Simulation summary

Crystal; Space group; Method; Re εr at 633 nm wavelength; ε2 at 633 nm
Ra2LuPoO6; Fm-3m; r2SCAN meta-GGA; 4.1; 2.9
MgAg7Al4; P-3m1; r2SCAN meta-GGA; -4.9; 25
In3Sn; C2/m; r2SCAN meta-GGA; -42; 21
Hf2AuZn2; P4/mbm; r2SCAN meta-GGA; 6.0; 19
Ba2AuIn; P4/mmm; r2SCAN meta-GGA; -4.5; 11
LuIrSi; Pnma; r2SCAN meta-GGA; 6.7; 13
Y5As4P; I4/m; r2SCAN meta-GGA; 8.2; 10
Y5ScAl4; P4/mmm; r2SCAN meta-GGA; -1.9; 26
GdRh3B2; P6/mmm; r2SCAN meta-GGA; -2.5; 16
hollandite-type KIr4O8; I4/m; r2SCAN meta-GGA; 1.1; 4.5
RuIr2Ga3; Cmmm; r2SCAN meta-GGA; 3.6; 14
MgPtAu; Cmcm; r2SCAN meta-GGA; -9.0; 20
Ag12Zn3Ga; P4/mmm; r2SCAN meta-GGA; -18; 7.2
Y3SnSe2; C2/c; r2SCAN+rVV10; 5.9; 8.9
LaY5Al4; P4/mmm; r2SCAN meta-GGA; -3.2; 27
Mg3Pd5Ag; P6_3/mcm; r2SCAN meta-GGA; -6.3; 13